Task: estimate the r2SCAN+rVV10 result for KYCdCl₆ (space group P3̄1c).
Answer: pressure derivative of the band gap 57.5 meV/GPa, calculated dE_g/d ln V -0.96 eV, calculated direct-gap volume deformation potential aV -0.96 eV and B 16.6 GPa